| formula | symmetry | case | theory | remark | result | experiment |
|---|---|---|---|---|---|---|
| Li3Hf2V3O10 | P-1 | - | r2SCAN+U | - | theoretical minimum vertical gap between the valence and conduction bands 1.61 eV | - |
| ZnO | - | - | DFT-r2SCAN | - | theoretical minimum vertical gap between the valence and conduction bands 1.24 eV | band gap 3.3 eV (adamantine, 300 K) |
| Ag2MnAsS4 | I-4 | - | DFT-HSE06 | - | theoretical minimum vertical gap between the valence and conduction bands 0.69 eV | - |
| CsSnI3 | Pnma | at the r2SCAN+rVV10 geometry | B3LYP | it relaxed far from the starting structure | theoretical minimum vertical gap between the valence and conduction bands 1.59 eV | - |
| CsTl2WCl8 | P2/m | - | DFT-HSE06 | - | theoretical minimum vertical gap between the valence and conduction bands 1.29 eV | - |
| CoMnCr2O6 | R3 | - | DFT-HSE06 | - | theoretical minimum vertical gap between the valence and conduction bands 2.64 eV | - |
| Y(SeH)Se | Pmn2_1 | - | DFT-HSE06 | - | theoretical minimum vertical gap between the valence and conduction bands 2.78 eV; theoretical E_g (with SOC) 2.28 eV; theoretical minimum direct band gap with spin-orbit coupling 2.63 eV | - |
| LaAuO2 | P63/mmc | - | DFT-HSE06 | - | theoretical minimum vertical gap between the valence and conduction bands 3.84 eV | - |